| crystal | symmetry | case | method | result |
|---|---|---|---|---|
| Pd<sub>12</sub>Ga<sub>3</sub>Sb | P4/mmm | 121Sb Mössbauer effect | r²SCAN | isomer shift at Sb nuclei (InSb standard) 0.29 mm/s; quadrupole coupling eQV_zz at the Sb site -1.16 mm/s; principal component of the electric field gradient at the antimony site 2.65 ×10²¹ V/m²; η of the EFG at Sb 0.00 |
| Li<sub>4</sub>GaSbO<sub>6</sub> | C2 | 121Sb Mössbauer effect | r²SCAN | isomer shift at Sb nuclei (InSb standard) 7.98 mm/s; quadrupole coupling eQV_zz at the Sb site -1.00 mm/s; principal component of the electric field gradient at the antimony site 2.28 ×10²¹ V/m²; η of the EFG at Sb 0.96 |
| C<sub>12</sub>H<sub>14</sub>AgF<sub>6</sub>N<sub>6</sub>Sb | C2/c | 121Sb Mössbauer effect | r2SCAN+rVV10 | isomer shift at Sb nuclei (InSb standard) 9.85 mm/s; quadrupole coupling eQV_zz at the Sb site -0.99 mm/s; principal component of the electric field gradient at the antimony site 2.25 ×10²¹ V/m²; η of the EFG at Sb 0.53 |
| HfTiSbAs | P-3m1 | 121Sb Mössbauer spectrum | r²SCAN | isomer shift at Sb nuclei (InSb standard) 1.38 mm/s; quadrupole coupling eQV_zz at the Sb site 1.66 mm/s; principal component of the electric field gradient at the antimony site -3.79 ×10²¹ V/m²; η of the EFG at Sb 0.00 |
| RbNaTlSb | R3m | 121Sb Mössbauer effect | r2SCAN+rVV10 | isomer shift at Sb nuclei (InSb standard) 0.22 mm/s; quadrupole coupling eQV_zz at the Sb site 2.21 mm/s; principal component of the electric field gradient at the antimony site -5.04 ×10²¹ V/m²; η of the EFG at Sb 0.00 |
| Zr<sub>2</sub>SbP | P6<sub>3</sub>/mmc | 121Sb Mössbauer effect | r²SCAN | isomer shift at Sb nuclei (InSb standard) 1.29 mm/s; quadrupole coupling eQV_zz at the Sb site 2.20 mm/s; principal component of the electric field gradient at the antimony site -5.01 ×10²¹ V/m²; η of the EFG at Sb 0.00 |
| Ca<sub>2</sub>Bi<sub>4</sub>Sb | I4/mmm | 121Sb Mössbauer effect | r2SCAN+rVV10 | isomer shift at Sb nuclei (InSb standard) -2.83 mm/s; quadrupole coupling eQV_zz at the Sb site -6.25 mm/s; principal component of the electric field gradient at the antimony site 14.3 ×10²¹ V/m²; η of the EFG at Sb 0.00 |
| NaSbPo<sub>2</sub> | C2/c | 121Sb Mössbauer effect | r2SCAN+rVV10 | isomer shift at Sb nuclei (InSb standard) -4.47 mm/s; quadrupole coupling eQV_zz at the Sb site -4.88 mm/s; principal component of the electric field gradient at the antimony site 11.1 ×10²¹ V/m²; η of the EFG at Sb 0.82 |
| anti-Ruddlesden-Popper Ba<sub>4</sub>Sb<sub>2</sub>O | - | 121Sb Mössbauer effect | r2SCAN+rVV10 | isomer shift at Sb nuclei (InSb standard) 1.29 mm/s; quadrupole coupling eQV_zz at the Sb site 2.15 mm/s; principal component of the electric field gradient at the antimony site -4.91 ×10²¹ V/m²; η of the EFG at Sb 0.00 |
| Ca<sub>5</sub>Bi<sub>2</sub>Sb<sub>2</sub> | Cmce | 121Sb Mössbauer effect | r2SCAN+rVV10 | isomer shift at Sb nuclei (InSb standard) 0.69 mm/s; quadrupole coupling eQV_zz at the Sb site -19.34 mm/s; principal component of the electric field gradient at the antimony site 44.1 ×10²¹ V/m²; η of the EFG at Sb 0.07 |
| ScMg<sub>2</sub>CSb | P4/mmm | 121Sb Mössbauer effect | r²SCAN | isomer shift at Sb nuclei (InSb standard) 1.31 mm/s; quadrupole coupling eQV_zz at the Sb site 1.45 mm/s; principal component of the electric field gradient at the antimony site -3.30 ×10²¹ V/m²; η of the EFG at Sb 0.00 |
| Ni<sub>9</sub>AlSb<sub>2</sub> | P4/mmm | 121Sb Mössbauer effect | r²SCAN | isomer shift at Sb nuclei (InSb standard) 2.89 mm/s; quadrupole coupling eQV_zz at the Sb site -1.05 mm/s; principal component of the electric field gradient at the antimony site 2.40 ×10²¹ V/m²; η of the EFG at Sb 0.00 |
| CsPaPt2Sb2 | P-3m1 | 121Sb Mössbauer spectrum | r2SCAN+rVV10 | isomer shift at Sb nuclei (InSb standard) 1.05 mm/s; quadrupole coupling eQV_zz at the Sb site 4.90 mm/s; principal component of the electric field gradient at the antimony site -11.2 ×10²¹ V/m²; η of the EFG at Sb 0.00 |
| Bi<sub>2</sub>SbS<sub>4</sub>Br | C2/m | 121Sb Mössbauer effect | r2SCAN+rVV10 | isomer shift at Sb nuclei (InSb standard) -8.60 mm/s; quadrupole coupling eQV_zz at the Sb site 0.41 mm/s; principal component of the electric field gradient at the antimony site 0.94 ×10²¹ V/m²; η of the EFG at Sb 0.98 |
| Ca<sub>3</sub>Ga<sub>3</sub>SbSi<sub>2</sub>O<sub>14</sub> | P321 | 121Sb Mössbauer effect | r²SCAN | isomer shift at Sb nuclei (InSb standard) 8.34 mm/s; quadrupole coupling eQV_zz at the Sb site 1.64 mm/s; principal component of the electric field gradient at the antimony site -3.75 ×10²¹ V/m²; η of the EFG at Sb 0.00 |
| YAu<sub>4</sub>Sb | F-43m | 121Sb Mössbauer effect | r²SCAN | isomer shift at Sb nuclei (InSb standard) -3.71 mm/s; quadrupole coupling eQV_zz at the Sb site 0.00 mm/s |
| Ca<sub>2</sub>Au<sub>15</sub>Sb<sub>2</sub> | R-3m | 121Sb Mössbauer effect | r²SCAN | isomer shift at Sb nuclei (InSb standard) -2.73 mm/s; quadrupole coupling eQV_zz at the Sb site 0.80 mm/s; principal component of the electric field gradient at the antimony site -1.84 ×10²¹ V/m²; η of the EFG at Sb 0.00 |
| In<sub>4</sub>Sb<sub>2</sub>S<sub>9</sub> | P-3c1 | 121Sb Mössbauer effect | r²SCAN | isomer shift at Sb nuclei (InSb standard) -8.98 mm/s; quadrupole coupling eQV_zz at the Sb site -0.25 mm/s; principal component of the electric field gradient at the antimony site 0.57 ×10²¹ V/m²; η of the EFG at Sb 0.00 |
| BaSrCdSbP | Cmc2<sub>1</sub> | 121Sb Mössbauer effect | r2SCAN+rVV10 | isomer shift at Sb nuclei (InSb standard) 1.04 mm/s; quadrupole coupling eQV_zz at the Sb site 9.58 mm/s; principal component of the electric field gradient at the antimony site -21.9 ×10²¹ V/m²; η of the EFG at Sb 0.64 |
| Rb2SrInSb2 | Ibam, no. 72 | Sb-121 Mossbauer data | r2SCAN+rVV10 | isomer shift at Sb nuclei (InSb standard) 0.36 mm/s; quadrupole coupling eQV_zz at the Sb site 10.07 mm/s; principal component of the electric field gradient at the antimony site -23.0 ×10²¹ V/m²; η of the EFG at Sb 0.95 |
| SnSbBS4 | P21 | 121Sb Mössbauer spectrum | r2SCAN+rVV10 | isomer shift at Sb nuclei (InSb standard) -5.08 mm/s; quadrupole coupling eQV_zz at the Sb site 9.68 mm/s; principal component of the electric field gradient at the antimony site -22.1 ×10²¹ V/m²; η of the EFG at Sb 0.18 |
| HfNiSb | P-6m2 | 121Sb Mössbauer effect | r²SCAN | isomer shift at Sb nuclei (InSb standard) 3.09 mm/s; quadrupole coupling eQV_zz at the Sb site -0.12 mm/s; principal component of the electric field gradient at the antimony site 0.27 ×10²¹ V/m²; η of the EFG at Sb 0.00 |
| Zr<sub>6</sub>RhSb<sub>2</sub> | P-62m | 121Sb Mössbauer effect | r²SCAN | isomer shift at Sb nuclei (InSb standard) 2.11 mm/s; quadrupole coupling eQV_zz at the Sb site -0.31 mm/s; principal component of the electric field gradient at the antimony site 0.70 ×10²¹ V/m²; η of the EFG at Sb 0.00 |